Computed values

- Ni3Ga2Al2 in R-3m, #166: r²SCAN resistivity times mean free path along worst axis 11.9 ×10⁻¹⁶ Ω m²
- CaLa4Ga5 in P4/mmm, #123: r²SCAN resistivity times mean free path along worst axis 33.7 ×10⁻¹⁶ Ω m²
- LaMgAl4 in P6/mmm: r²SCAN resistivity times mean free path along worst axis 51.5 ×10⁻¹⁶ Ω m²
- TiTa5Ru6 in Immm: r²SCAN resistivity times mean free path along worst axis 16.3 ×10⁻¹⁶ Ω m²
- BaPd2GaAl2 in Cmcm, #63: r²SCAN resistivity times mean free path along worst axis 26.5 ×10⁻¹⁶ Ω m²
- HfTi2Ni3PdAs4 in Pm: r²SCAN resistivity times mean free path along worst axis 216 ×10⁻¹⁶ Ω m²
- V2In in I4/mmm, #139: r²SCAN resistivity times mean free path along worst axis 61.6 ×10⁻¹⁶ Ω m²
- ZrTi2Au6 in C2/m, #12: r²SCAN resistivity times mean free path along worst axis 31.6 ×10⁻¹⁶ Ω m²
- Ca6Ag5Bi in Immm, #71: r²SCAN resistivity times mean free path along worst axis 31.3 ×10⁻¹⁶ Ω m²
- CaNi2H6 in P6/mmm, #191: r²SCAN resistivity times mean free path along worst axis 18.6 ×10⁻¹⁶ Ω m²
- Pd8AlTe2 in C2/m, #12: r²SCAN resistivity times mean free path along worst axis 23.9 ×10⁻¹⁶ Ω m²
- MgNi2Al3 in P4/mmm, #123: r²SCAN resistivity times mean free path along worst axis 15.8 ×10⁻¹⁶ Ω m²
- Hf3Zr3CuSb2 in P-62m, #189: r²SCAN resistivity times mean free path along worst axis 70.3 ×10⁻¹⁶ Ω m²
- Sc4Ni3Ga16 in P4/mmm, #123: r²SCAN resistivity times mean free path along worst axis 41.4 ×10⁻¹⁶ Ω m²
- La2NSe in R3m, #160: r²SCAN resistivity times mean free path along worst axis 94.1 ×10⁻¹⁶ Ω m², spin polarisation of current -3 %
- Co2GeSi in P21, #4: r²SCAN resistivity times mean free path along worst axis 102 ×10⁻¹⁶ Ω m²